Computed values

When Mn5Si3-type Ti5Si3 is calculated with DFT (LDA), the magnetic moment is 0.00 μB/formula unit.

We ran revPBE+D3 on Ni3P (I-4) and found that its magnetic moment is 0.00 μB/formula unit.

When Ni6ZnGa8 (Pm-3m) is calculated with DFT (r2SCAN), the magnetic moment is 0.00 μB/formula unit.

When Ba5Ag6 (Cmmm) is calculated with DFT (r2SCAN), the magnetic moment is 0.00 μB/formula unit.

When Ni3Au (P63/mmc) is calculated with HSEsol (remark: another spin order may be lower), the magnetic moment is 2.86 μB/formula unit.

We ran DFT (r2SCAN) on La15Pt44B16 (P4/mmm) and found that its magnetic moment is 0.00 μB/formula unit.

We ran r2SCAN+rVV10 on Au2InGa2 (P63/mmc) and found that its magnetic moment is 0.00 μB/formula unit.

We ran WC on Ti3Co2Cu2 (I4/mmm) (remark: doubtful: the run may have ended in a false, metastable or unconverged electronic or spin state) and found that its magnetic moment is 0.00 μB/formula unit.